## SnSi6C (Cm)
GFN1-xTB (tight binding) results
theoretical band-gap energy: 0.00 eV

## LaPTe (P21/m)
HSE06 results
theoretical band-gap energy: 0.00 eV